Calculations on CsAuHgO2 (space group Cmme) with DFT (PBEsol) yield a volume of the unit cell (Z = 4) of 434.3 Å³. With hybrid DFT (HSE06), we obtain for Sc₃TaO (space group Pm3̄m) a volume of the conventional unit cell (5 atoms) of 86.82 Å³ and a volume per atom of 17.36 Å³. Calculations on FeSeS (space group P2/m) with DFT (PBEsol) yield a volume of the conventional unit cell (Z = 2) of 87.80 Å³. With DFT (r2SCAN), we obtain for Sc₅NbGa₆ (space group C2/m) a unit cell volume of 433.9 Å³ and a number of atoms in the cell of 24. With DFT (LDA), we obtain for hcp columbium a volume of the unit cell (2 atoms) of 35.23 Å³. Calculations on YIn2 (space group P63/mmc) with DFT (r2SCAN) yield a cell volume of 151.4 Å³, a number of formula units Z of 2 and a volume per atom of 25.24 Å³. Calculations on TaWTi₂C₄ (space group C2/m) with DFT (r2SCAN) yield a volume of the unit cell of 166.5 Å³, a number of formula units Z of 2 and a volume per atom of 10.41 Å³. Calculations on Al₂HfN₃ (space group P3m1) with DFT (r2SCAN) yield a unit cell volume of 262.1 Å³ and a number of formula units Z of 4.